First-principles data

Q: What does MACE-MPA-0 (machine-learned potential) give for ZnMg3Cd2S6 (space group P1)?
A: The unit cell volume is 283.1 Å³, the number of atoms in the cell is 12 and the volume per atom is 23.59 Å³.

Task: estimate the PBE+U result for MnZrO3 (space group R-3).
Answer: unit-cell volume (hexagonal axes, Z = 6) 379.0 Å³ and volume per atom 12.63 Å³

Q: What does HSEsol+SOC give for platinum silicide (space group P4/nmm)?
A: The volume of the conventional unit cell (Z = 2) is 56.07 Å³.

Q: What does DFT-r2SCAN give for Pd8Si (space group Cmmm)?
A: The unit cell volume (18 atoms) is 270.9 Å³.

Task: estimate the PET-OMat-S (machine-learned potential) result for V3WC2N2 (space group P-6m2).
Answer: unit cell volume 75.49 Å³ and number of atoms in the cell 8

Task: estimate the DFT-PBE result for TiHfN (space group Pmn21).
Answer: cell volume V (6 atoms) 83.87 Å³

Task: estimate the PET-OMat-S (machine-learned potential) result for Mg3Hg2S2Se3 (space group R3m).
Answer: unit-cell volume (hexagonal axes) 807.2 Å³ and number of formula units Z 3

Task: estimate the DFT-r2SCAN result for HfSc2N2 (space group Immm).
Answer: volume of the conventional unit cell 139.4 Å³ and number of formula units Z 2

Q: What does r2SCAN+rVV10 give for zinc blende beryllium selenide?
A: The cell volume (8 atoms) is 137.0 Å³.

Q: What does DFT-PBEsol give for LiAsSe2 (space group R-3m)?
A: The volume of the unit cell (hexagonal axes, Z = 3) is 238.8 Å³.

Task: estimate the DFT-r2SCAN result for Ni3Fe5 (space group P4/mmm).
Answer: unit cell volume 90.96 Å³ and number of formula units Z 1

Task: estimate the DFT-HSE06 result for Cr3In2O8 (space group C2/m).
Answer: unit cell volume 288.3 Å³, number of formula units Z 2 and volume per atom 11.09 Å³

Task: estimate the DFT-PBEsol result for TaNb3Co4Si4 (space group P-43m).
Answer: conventional cell volume (12 atoms) 173.3 Å³

Q: What does DFT-r2SCAN give for Ca3Au2Sn4 (space group C2/m)?
A: The cell volume V is 457.2 Å³ and the number of atoms in the cell is 18.

Task: estimate the PBE+D3(BJ) result for ZrHf2S4Se2 (space group C2/m).
Answer: unit cell volume 408.7 Å³ and number of atoms in the cell 18

Task: estimate the SevenNet-l3i5 (machine-learned potential) result for PbSnFe10 (space group C2/m) (remark: doubtful: it relaxed to a cell whose proportions differ from the given one's by over 8%).
Answer: unit-cell volume 320.8 Å³ and number of atoms in the cell 24

Q: What does MACE-MPA-0 (machine-learned potential) give for InSc3O6 (space group Pc)?
A: The volume of the conventional unit cell (20 atoms) is 237.4 Å³ and the volume per atom is 11.87 Å³.

Q: What does DFT-r2SCAN give for CaPaNi2P2 (space group P-3m1)?
A: The unit cell volume (Z = 1) is 103.4 Å³.

Task: estimate the PET-MAD-S 1.6+D3(BJ) (machine-learned potential) result for GaInAg2S4 (space group I-4).
Answer: cell volume 362.1 Å³ and number of formula units Z 2

Q: What does DFT-r2SCAN give for Pt2Pd4La9 (space group P1)?
A: The unit cell volume is 421.2 Å³ and the number of formula units Z is 1.

Task: estimate the MACE-MPA-0 (machine-learned potential) result for hafnium disilicide (space group P6/mmm).
Answer: volume of the conventional unit cell (3 atoms) 50.60 Å³

Q: What does DFT-r2SCAN give for Pd12Fe3Mn (space group P4/mmm)?
A: The cell volume (Z = 1) is 231.8 Å³.

Task: estimate the r2SCAN+rVV10 result for C12H15NO5S (space group P21).
Answer: volume of the conventional unit cell 615.4 Å³ and number of atoms in the cell 68

Task: estimate the DFT-r2SCAN result for AgH2F4 (space group P21/c).
Answer: volume of the conventional unit cell 150.1 Å³ and number of atoms in the cell 14